DFT results

LaMg6In2 (P4/mmm) was studied in vdW-DF3-opt2, where its lowest zone-center optical phonon frequency (negative if imaginary) equals 57.78 cm^-1.
Mg2PdNi (P4/mmm) was studied in vdW-DF2 (remark: doubtful: it relaxed to a cell whose proportions differ from the given one's by over 8%), where its lowest zone-center optical phonon frequency (negative if imaginary) equals 82.58 cm^-1.
HfZr2N (C2) (+1% uniaxial strain along [100]) was studied in r2SCAN, where its lowest zone-center optical phonon frequency (negative if imaginary) equals 92.23 cm^-1.
CsNaPdH2 (I4mm) (+1.5% biaxial strain in the (001) plane) was studied in r2SCAN, where its lowest zone-center optical phonon frequency (negative if imaginary) equals -33.46 cm^-1.
SrRhGe3 (I4mm) was studied in PET-OMat-S (machine-learned potential), where its lowest zone-center optical phonon frequency (negative if imaginary) equals 95.31 cm^-1.
Within r2SCAN, Ru2Ni2Cu3 (R3m) is found to have a lowest zone-center optical phonon frequency (negative if imaginary) of 52.62 cm^-1.
ordered Ga0.5Al0.5As (C2/m) was studied in PBEsol, where its lowest zone-center optical phonon frequency (negative if imaginary) equals 50.19 cm^-1, its orientation-averaged phonon thermal conductivity at 300 K equals 22.86 W/mK and its isotopically pure lattice thermal conductivity κ_pure at 300 K, averaged over x, y and z equals 23.12 W/mK. In the lab, Ga0.5Al0.5As (alloy, F-43m) shows a thermal conductivity of 11 W/(m K) (alloy).
Within GFN1-xTB (tight binding), Ge5C3 (Cm) is found to have a lowest zone-center optical phonon frequency (negative if imaginary) of 66.05 cm^-1.
AuCu3-type YPd3 was studied in r2SCAN, where its lowest zone-center optical phonon frequency (negative if imaginary) equals 121.8 cm^-1.
Within r²SCAN+rVV10, VPtS3Te (P3m1) is found to have a lowest zone-center optical phonon frequency (negative if imaginary) of 24.61 cm^-1.
In5N3As2 (I4/mmm) was studied in PET-OMAD-S (machine-learned potential), where its lowest zone-center optical phonon frequency (negative if imaginary) equals -100.8 cm^-1.
Within r2SCAN, CoGeSTe (Cm) is found to have a lowest zone-center optical phonon frequency (negative if imaginary) of -80.72 cm^-1.
ordered Mg0.5Zn0.5S0.25Te0.75 (Pmm2) (+1% uniaxial strain along [100]) was studied in r2SCAN, where its lowest zone-center optical phonon frequency (negative if imaginary) equals 49.63 cm^-1, its mean high-frequency relative permittivity equals 5.974 and its n∞ (orientational average) equals 2.444.
Within PET-OMat-S (machine-learned potential), Ti2Co (I4/mcm) is found to have a lowest zone-center optical phonon frequency (negative if imaginary) of 107.4 cm^-1.
Within SevenNet-l3i5 (machine-learned potential), Ag2RuBr6 (Fm-3m) (remark: not the ground state) is found to have a lowest zone-center optical phonon frequency (negative if imaginary) of -75.23 cm^-1.
Within r2SCAN, TaWMo4 (Cmmm) is found to have a lowest zone-center optical phonon frequency (negative if imaginary) of 145.0 cm^-1.